r²SCAN+rVV10 gives Pd (001) on a Nb2O5 (111) (B-type pentoxide type) substrate a spacing of 1.69 Å.
r²SCAN+rVV10 predicts that NiAl (110) on a SiC (110) (zinc blende structure) substrate has a spacing of 1.80 Å.
r²SCAN+rVV10 predicts that Rh(111) on PtSi(011) (MnP structure) has a spacing of 1.69 Å.
r²SCAN+rVV10 gives Pt3Sn(111) on LaScO3(001) (orthorhombic perovskite structure) a spacing of 2.09 Å.
r²SCAN+rVV10 predicts that Pt (001) on a HfO2 (111) (baddeleyite structure) substrate has a spacing of 1.78 Å.
r²SCAN+rVV10 gives Sb(0001) on YAlO3(001) (orthorhombic perovskite structure) a spacing of 2.61 Å.
r²SCAN+rVV10 gives Ir (111) on a ZrO2 (001) (baddeleyite structure) substrate a spacing of 1.96 Å.
r²SCAN+rVV10 gives Mo (110) on an Al-terminated V2AlC (0001) (211 MAX type) substrate a spacing of 2.22 Å.
r²SCAN+rVV10 predicts that Sb(0001) on LaOBr(001) (matlockite structure) has a spacing of 3.81 Å.
r²SCAN+rVV10 predicts that Mg(0001) on Ta-ended TaN(0001) (tungsten carbide structure) has a spacing of 2.54 Å.
r²SCAN+rVV10 gives Tl (0001) on a BaWO4 (101) (scheelite type) substrate a spacing of 2.92 Å.
r²SCAN+rVV10 gives W (110) on a SrF2 (111) (fluorite type) substrate a spacing of 2.19 Å.
r²SCAN+rVV10 predicts that Al3Sc (111) on a NaF (110) (rock salt type) substrate has a spacing of 2.24 Å.
r²SCAN+rVV10 predicts that Pt(111) on Li3PO4(110) (lithiophosphate structure) has a spacing of 2.32 Å.
r²SCAN+rVV10 predicts that ML antimonene supported on TaN (100) (remark: the sheet didn't stay whole) has a spacing of 2.77 Å, a work function of the contact of 3.14 eV and a change of vacuum level on adding the sheet of 0.871 eV.
r²SCAN+rVV10 gives Al (111) on a CoSi (110) (FeSi type) substrate a spacing of 1.34 Å.
r²SCAN+rVV10 predicts that La (111) on a CaO (110) (rock salt type) substrate has a spacing of 2.43 Å.
r²SCAN+rVV10 gives Ag (001) on a Sn-terminated CaSnO3 (010) (orthorhombic perovskite type) substrate a spacing of 1.96 Å.
r²SCAN+rVV10 predicts that Pb(111) on Al2O3(100) (β-gallia structure) has a spacing of 3.38 Å.